First-principles data

MACE-MPA-0 (machine-learned potential) run on Hg2Mn2S3Te in No. 6 finished: volume of the conventional unit cell (8 atoms) = 199.9 Å³
DFT-r2SCAN run on chalcopyrite MgSiP2 finished: volume of the conventional unit cell (16 atoms) = 333.8 Å³
MACE-MPA-0 (machine-learned potential) run on Co in Cmcm finished: volume of the conventional unit cell = 45.92 Å³, number of atoms in the cell = 4, volume per atom = 11.48 Å³
revTPSS run on zinc-blende AlP in No. 216 finished: volume of the conventional unit cell = 164.7 Å³, number of formula units Z = 4
DFT-PBEsol run on strontium zirconium lead oxide (Sr2ZrPbO6) in No. 38 finished: volume of the conventional unit cell (Z = 2) = 294.8 Å³
optB88-vdW run on As in No. 12 finished: volume of the conventional unit cell = 95.33 Å³, number of atoms in the cell = 4
DFT-r2SCAN run on Zr2VAl3 in R-3m finished: volume of the conventional unit cell (hexagonal axes, Z = 3) = 322.0 Å³
DFT-PBEsol run on Co3PdMn4 in Im-3m finished: volume of the conventional unit cell (Z = 2) = 192.1 Å³
DFT-HSE06 run on lead tin oxide (PbSnO3) in No. 167 finished: volume of the conventional unit cell (hexagonal axes) = 402.9 Å³, number of atoms in the cell = 30
r²SCAN+rVV10 run on C19Cr2Fe3O19Sb2 in No. 2 finished: volume of the conventional unit cell = 1371 Å³, number of formula units Z = 2, volume per atom = 15.23 Å³
DFT-r2SCAN run on tin phosphide (Sn4P3) in No. 166 finished: volume of the conventional unit cell (hexagonal axes) = 489.7 Å³, number of formula units Z = 3
DFT-PBE run on europium tin nitride (EuSnN2) in No. 156 finished: volume of the conventional unit cell = 73.49 Å³, number of atoms in the cell = 4
DFT-PBEsol run on Ga2AlAs2Sb in No. 31 finished: volume of the conventional unit cell (Z = 2) = 297.4 Å³
DFT-PBEsol run on TiFe2Al5 intermetallic in No. 139 (remark: doubtful: it relaxed to a cell whose proportions differ from the given one's by over 8%) finished: volume of the conventional unit cell = 218.8 Å³, number of formula units Z = 2
DFT-r2SCAN run on Au2CdSiSe3Te in No. 8 finished: volume of the conventional unit cell = 424.8 Å³, number of atoms in the cell = 16
SevenNet-l3i5 (machine-learned potential) run on In4AlN2As3 in R3m finished: volume of the conventional unit cell (hexagonal axes) = 670.7 Å³, number of formula units Z = 3, volume per atom = 22.36 Å³
r²SCAN+U run on MnFeCr2O8 in Pmma finished: volume of the conventional unit cell = 299.5 Å³, number of atoms in the cell = 24
DFT-r2SCAN run on LaFe2CAs in No. 63 finished: volume of the conventional unit cell = 315.6 Å³, number of atoms in the cell = 20, volume per atom = 15.78 Å³
DFT-r2SCAN run on lanthanum scandium sulfide (La3ScS6) in No. 58 finished: volume of the conventional unit cell (Z = 4) = 948.0 Å³
DFT-r2SCAN run on Rb2Mg2H4ClF in No. 139 finished: volume of the conventional unit cell (20 atoms) = 322.0 Å³, volume per atom = 16.10 Å³
HISS run on ordered Ga0.8Al0.2As in No. 82 finished: volume of the conventional unit cell = 449.7 Å³, number of atoms in the cell = 20
PET-MAD-S 1.6 (machine-learned potential) run on BaHfGe2Cl in No. 9 finished: volume of the conventional unit cell (Z = 4) = 513.5 Å³
DFT-r2SCAN run on BaLaBS4 in No. 11 finished: volume of the conventional unit cell = 324.9 Å³, number of formula units Z = 2, volume per atom = 23.21 Å³
DFT-r2SCAN run on Zr2TaSb in P4/mmm finished: volume of the conventional unit cell (Z = 1) = 84.24 Å³, volume per atom = 21.06 Å³
PET-OMat-S (machine-learned potential) run on Hg4Zn4S7Se in No. 156 finished: volume of the conventional unit cell = 382.5 Å³, number of atoms in the cell = 16
DFT-r2SCAN run on ZrPb intermetallic in No. 141 finished: volume of the conventional unit cell (8 atoms) = 190.7 Å³, volume per atom = 23.84 Å³
r²SCAN0 run on rock-salt RbBr in No. 225 finished: volume of the conventional unit cell (Z = 4) = 329.9 Å³
DFT-HSE06 run on potassium tin antimonide (KSnSb) in No. 186 finished: volume of the conventional unit cell (Z = 2) = 221.2 Å³, volume per atom = 36.86 Å³
DFT-HSE06 run on Ga4B3As7 in R3 finished: volume of the conventional unit cell (hexagonal axes, 42 atoms) = 771.9 Å³
DFT-r2SCAN run on ScVMn4 intermetallic in No. 160 finished: volume of the conventional unit cell (hexagonal axes) = 278.1 Å³, number of atoms in the cell = 18
PBE+D3 run on Cd7HgSe6Te2 in Amm2 finished: volume of the conventional unit cell = 976.6 Å³, number of formula units Z = 2, volume per atom = 30.52 Å³
MACE-MPA-0 (machine-learned potential) run on Ba4Ni intermetallic in No. 221 finished: volume of the conventional unit cell = 257.3 Å³, number of atoms in the cell = 5, volume per atom = 51.45 Å³